First-principles data

| crystal | space group | system | theory | remark | result | experimental value |
|---|---|---|---|---|---|---|
| Ti2V2Mo6ZnGe3C8 | Cm | - | r²SCAN | - | theoretical density 7.42 g cm⁻³; energy relative to competing phases 74 meV per atom; cohesive energy Ec 6.09 eV/atom; total DOS at the Fermi energy 0.29 per eV per atom | - |
| glassy Al0.54Ti0.46O1.73 | - | - | r2SCAN+rVV10 | a learned potential made the glass | mass per unit volume 3.55 g cm⁻³ | - |
| ZnSc2CrO6 | P21/c | - | r2SCAN+U | - | theoretical density 4.82 g cm⁻³; energy relative to competing phases 43 meV per atom | - |
| Sr2Bi2O5 | P21/m | - | r²SCAN | - | theoretical density 6.55 g cm⁻³; energy relative to competing phases -26 meV per atom; cohesive energy Ec 4.61 eV/atom | Sr2Bi2O5 (phase not stated): density 6.628 g/cm³ (from XRD lattice parameters) |
| Ti2Al3 | I4/mmm | - | r²SCAN | - | theoretical density 3.660 g cm⁻³; average nearest-neighbor distance 2.784 Å; lattice parameter along the a axis 2.872 Å; lattice constant c 19.43 Å; avg. NN distance at the Ti site (12 neighbors) 2.830 Å | - |
| NbPtCuAl | F-43m | - | r²SCAN | - | theoretical density 10.47 g cm⁻³; average nearest-neighbor distance 2.692 Å; lattice parameter along the a axis 6.216 Å; avg. NN distance at the Nb site (8 neighbors) 2.692 Å | - |
| BaCoSbO5 | C2/c | - | r2SCAN+U | - | theoretical density 5.79 g cm⁻³ | - |
| VS5 | C2/c | no spin | r2SCAN+rVV10 | - | theoretical density 3.00 g cm⁻³; cohesive energy Ec 3.80 eV/atom; total DOS at the Fermi energy 0.26 per eV per atom | - |
| CaIr2P2 | P3221 | - | r²SCAN | - | theoretical density 9.06 g cm⁻³; energy relative to competing phases -28 meV per atom; cohesive energy Ec 5.65 eV/atom | - |
| SmIr3B | Pm-3m | - | PBEsol | - | theoretical density 16.43 g cm⁻³; average nearest-neighbor distance 2.279 Å; lattice parameter along the a axis 4.209 Å; avg. NN distance at the Ir site (2 neighbors) 2.104 Å | - |
| Ag5Si | Amm2 | - | r²SCAN | - | theoretical density 9.283 g cm⁻³; average nearest-neighbor distance 2.853 Å; lattice parameter along the a axis 4.669 Å; b-axis length 2.888 Å; lattice constant c 15.06 Å; avg. NN distance at the Ag site (12 neighbors) 2.885 Å | - |
| CsCuZrS3 | Cmcm | - | r2SCAN+rVV10 | - | theoretical density 4.51 g cm⁻³; energy relative to competing phases -114 meV per atom; cohesive energy Ec 4.88 eV/atom | - |
| glassy Se0.75Ge0.16S0.09 | - | - | r2SCAN+rVV10 | a learned potential made the glass | density (d) 3.964 g cm⁻³; tensile modulus 11.522 GPa; average coordination number 2.327; average bond distance 2.349 Å; formation energy per atom (E_form) -0.057 eV/atom | - |
| Fe4CoSiB2 | I4/mcm | - | r²SCAN | - | theoretical density 7.12 g cm⁻³; energy relative to competing phases 83 meV per atom; cohesive energy Ec 5.27 eV/atom; total DOS at the Fermi energy 0.72 per eV per atom | - |
| Hg7CdGa16O32 | P-43m | - | r²SCAN | - | theoretical density 7.98 g cm⁻³; energy relative to competing phases 42 meV per atom; cohesive energy Ec 4.11 eV/atom | - |
| Zr6P2O | C2/m | - | r²SCAN | - | theoretical density 6.49 g cm⁻³; energy relative to competing phases 24 meV per atom; cohesive energy Ec 6.30 eV/atom; total DOS at the Fermi energy 0.53 per eV per atom | - |